{"compound": "ceria (CeO2)", "space_group": "Fm-3m", "method": "PET-OMATPES (a learned potential that was trained on r2SCAN), at its own relaxed structure and not DFT's", "unit cell volume [Å³]": 160.6, "number of atoms in the cell": 12}
{"compound": "trigonal InNHCl", "space_group": "P-3m1", "method": "HSE06+D3", "unit cell volume [Å³]": 116.2, "number of atoms in the cell": 8}